DFT results

[r²SCAN with HSE06 band edges] CdZn4Se5 (I-4m2, No. 119), zinc-on-cadmium antisite defect (Zn_Cd), in the growth regime where the defect forms most readily: formation energy with Fermi level in mid gap = -0.03 eV
[r²SCAN with HSE06 band edges] chalcopyrite MgSnP2, tin vacancy (V_Sn), in the growth regime where the defect forms most readily (remark: further charges may be stable): formation energy with Fermi level in mid gap = 2.20 eV
[r²SCAN+rVV10 with HSE06 band edges] RbGe3As3 (Pnma, No. 62), arsenic vacancy (V_As), Wyckoff 4c, x = 0.12, y = 0.25, z = 0.42, in the chemical potential limit that most favors the defect (remark: further charges may be stable): formation energy with Fermi level in mid gap = 1.69 eV
[r²SCAN with HSE06 band edges] tetragonal AgGaS2, cobalt-for-gallium substitution (Co_Ga), in the growth regime where the defect forms most readily: formation energy with Fermi level in mid gap = 0.43 eV